Simulation summary

With PBE, we obtain for Cu3Zn2 (Immm) a unit cell volume (Z = 2) of 128.5 Å³.

With r2SCAN, we obtain for Ga2C (P6_3/mmc) a unit cell volume of 81.98 Å³ and a number of atoms in the cell of 6.